Simulation summary

crystal	symmetry	case	theory	phonon thermal conductivity in the a direction inside one 100 nm grain [W/mK]	intragranular κ_lat along the b axis (grain size 100 nm) [W/mK]	c-axis κ_ph within one 100 nm crystallite [W/mK]
orthorhombic YMnAlO5	Pbam, no. 55	T/K = 300	r2SCAN+U	6.1	9.1	9.4
orthorhombic Sm2SiO4Te	Pbcm, no. 57	T/K = 600	r2SCAN	1.3	1.6	1.1
orthorhombic ZnNiF4	Cmmm, no. 65	T/K = 300	r2SCAN+U	6.6	6.9	11
monoclinic Ni5O6	C2/m, no. 12	T/K = 300	r2SCAN+U	7.5	7.6	6.8
double perovskite La2MgSnO6	-	T/K = 600	r2SCAN	2.0	1.8	2.0
Mg2BN2Cl	Pbca	at 600 K	r2SCAN	1.3	1.6	1.6
orthorhombic BaLaCuSe3	Pnma, no. 62	T/K = 300	r2SCAN+rVV10	0.99	1.8	0.77
hexagonal CdSe	P63/m, no. 176	T/K = 300	r2SCAN+rVV10	0.50	0.50	1.1